crystal; space group; method; dNN(As–S) [Å]; dNN(As–Se) [Å]
triclinic As2Se2S; P-1; r²SCAN+rVV10; 2.29; 2.39